r2SCAN gives Te1 V7 (F4₁32, cubic) a magnetic moment of 0.00 μB/formula unit. r²SCAN+rVV10 predicts that Co1 Ga1 Se3 (P3m1, trigonal) has a magnetic moment of 0.00 μB per formula unit.